Computed values

We ran PBE+D3(BJ) on CdCl2 (R-3m) (+1.2% biaxial strain in the (0001) plane) and found that its energy relative to the unstrained cell is 1.089 meV/atom and its mean in-plane stress, positive in tension is 0.763 GPa. When MgPtI4 (No. 14) is calculated with optB86b-vdW, the energy of formation is -0.53 eV per atom. When Ir2CoGe (No. 139) (double counting: fixed, kelvin: 600) is calculated with PBEsol+DMFT at 600 K with a fixed double counting, the magnetic ions' share of the states at the poorer edge of the gap by DMFT, taken as 0 if there is no gap or a wide band sets it is 0.0 % and the mean lasting moment of the Co atoms by DMFT is 1.1 μB. When LaGa2 (No. 191) is calculated with GGA-PBEsol (remark: without LO-TO splitting), the top optical phonon is 247 cm⁻¹.